Simulation summary

KNaB₂O₄ (No. 5) by r2SCAN => formation enthalpy -2.43 eV/atom